Calculated properties

MoCoRh$_2$ in Cmcm
functional: r²SCAN
net moment: 0.0 μB per atom